As measured, TiH2 (phase not stated) has a band gap of 0 eV (a metal, no gap). According to PBE, tetragonal titanium hydride (compare: elements) has a bandgap (GGA-PBE) of 0.00 eV.